r²SCAN+U, harmonic run on Li4MoO5 (P-1, No. 2) finished: lowest optical phonon at Γ (negative if imaginary) by r2SCAN+U = 78 cm⁻¹, highest phonon at Γ without the LO shift by r2SCAN+U = 822 cm⁻¹, lowest phonon among the waves that double the cell (negative if imaginary) by r2SCAN+U = 50 cm⁻¹, most imaginary phonon (negative, or 0 if there is none) by r2SCAN+U = 0 cm⁻¹, top of the phonon spectrum by r2SCAN+U = 860 cm⁻¹, mean phonon frequency by r2SCAN+U = 390 cm⁻¹